Calculated properties

Ag4SbSe4 [C2/m, #12] | r2SCAN+rVV10 | ρλ along the worst axis 89.5 ×10⁻¹⁶ Ω m²
trigonal CaCd2P2(0001) on hexagonal SrIn2P2(0001) | r2SCAN+rVV10 | shortest nearest-neighbor distance across the interface 2.77 Å | interface dipole -0.816 eV
(032)-oriented Cs12(HF)(SH)6(SeH)4Te surface [Pm, #6] | r2SCAN+rVV10 | surface energy 0.25 J m⁻²
In0.0625Al0.75Ga0.1875As0.75P0.25/GaAs, pseudomorphic on GaAs(001) | HSE06 with spin–orbit coupling | CBM of the second layer relative to the first layer -0.134 eV | VBM of the first layer relative to the second layer -0.515 eV | theoretical band gap of the first layer 1.953 eV | theoretical band gap of the second layer 1.304 eV
Ag3OsBr9 [Cc] | r2SCAN+rVV10 | Bader partial charge averaged over Ag sites 0.59 e | Bader partial charge averaged over Os sites 1.16 e | Bader partial charge averaged over Br sites -0.32 e
ordered MgSn0.5Si0.5N2 [I-42m, #121], -3% strain applied along the [100] axis | r2SCAN | lowest ω_opt(Γ) (< 0 if imaginary) 206.3 cm^-1 | mean high-frequency relative permittivity 4.922 | long-wavelength index of refraction (isotropic average) 2.219
BaAgHgF6 [P1, #1] | r2SCAN | electron effective mass along a direction 5° from [111] 14 m_0 | electron effective mass along a direction 14° from [10−1] 36 m_0
NiSi on a Si(111) substrate, with Se segregated at the interface | r2SCAN | interface energy E_int 1.06 J m⁻²
Hf2CoNi [P21/m, #11] | PBEsol+DMFT | largest local d moment surviving at long times in the paramagnet 0.090 μ_B | max. d-shell μ_inst 1.410 μ_B | quasiparticle mass enhancement 1/Z 1.104
cubic ZnAl2O4(100)/rock-salt NiO(100) heterojunction | r2SCAN+rVV10 with HSE06 band edges | VBM of the film relative to the substrate -2.81 eV | CBM of the film relative to the substrate -1.40 eV
KNbS2 [P63/mmc, #194], holes in the valence band | r2SCAN with spin–orbit coupling (remark: The undoped crystal's own electrons and holes change the coefficient by 10 μV/K or more up to 10¹⁸ per cm³ at 900 K, and the second set's often at heavier doping and lower temperature too. Those values hang on the gap, and on giving electrons and holes the same relaxation time. r2SCAN usually makes a gap too narrow. HSE06 gives these bands a gap of 1.29 eV) | Seebeck coefficient at 300 K and a carrier concentration of 1e+18 cm⁻³ 413 uV/K | Seebeck coefficient at 300 K and a carrier concentration of 1e+19 cm⁻³ 221 uV/K | Seebeck coefficient at 300 K and a carrier concentration of 1e+21 cm⁻³ 48 uV/K
Zr4CdGa [I422, #97], -2% strain applied along the [110] axis | HSEsol+SOC | near-Fermi-level density of states (DOS, window half-width ≈ 0.2 eV) 0.742 states/eV per atom | E_strain 3.587 meV/atom | uniaxial stress (tension positive) -2.199 GPa
(103)-oriented Ag3InAl2Se6 surface [I-4, #82], 3 Ag termination above Se, from the bulk band edges | HSE06 | surface electron affinity 4.27 eV
Sr3Cu2Ga9 [Immm] | r2SCAN | volume per atom 19.8 Å3/atom
GaSi2AsTe6 [R3] | r2SCAN+rVV10 | total magnetic moment per atom 0.00 μ_B/atom
(211)-oriented Sr6Al7O16 surface [I-43d, #220], O termination above O and Sr | r2SCAN | workfunction 2.46 eV
La8PdTa6MoO32 [P1], (011) surface | r2SCAN (remark: may be polar) | surface energy 1.19 J m⁻²
BaGeF6 [R-3m], self-trapped hole | r2SCAN | energy gain of the trapped state over the delocalized state 1.33 eV | level energy relative to the VBM (E − E_VBM) 3.57 eV | strain energy of the distorted lattice 2.24 eV | hopping barrier 0.05 eV
sillenite Bi12GeO20, n-type conduction | HSE06 with spin–orbit coupling | Seebeck coefficient at 900 K and a carrier concentration of 1e+18 cm⁻³ -678 uV/K | Seebeck coefficient at 900 K and a carrier concentration of 1e+19 cm⁻³ -480 uV/K | Seebeck coefficient at 900 K and a carrier concentration of 1e+20 cm⁻³ -284 uV/K | Seebeck coefficient at 900 K and a carrier concentration of 1e+21 cm⁻³ -104 uV/K
Mn2PdAu9 [P4/mmm, #123] | r2SCAN | electric field gradient Vzz at Mn -0.34 ×10²¹ V/m² | electric field gradient asymmetry η at the manganese nucleus 0.00 | Mn NQCC (absolute value) 2.68 MHz | highest NQR transition frequency for Mn 0.804 MHz
BaCa3(CO3)4 [R32, #155] | HSE06 | ε_inf 2.53 | index of refraction 1.59 | birefringence Δn 0.154 | sub-bandgap reflectance 0.052 | electronic contribution to the polarizability 21.7 Å³ per formula unit
Ba2CdUO6 [Fm-3m, #225] | r2SCAN | highest NQR transition frequency for O 0.368 MHz
NaIn2GaI4 [P2/m, #10] | PBEsol | formation energy from the elements -0.73 eV atom⁻¹
NiPtSn2 [P-3m1, #164] | r2SCAN | DOS at EF with SOC 0.41 per eV per atom